Measured properties

- BaS (NaCl type (B1), Fm-3m, 8 atoms per cell): unit cell volume (measured) 257.3 Å³, or 32.16 Å³ per atom
- Be (hexagonal, P63/mmc, 2 atoms per cell): unit cell volume (measured) 16.02 Å³, or 8.01 Å³ per atom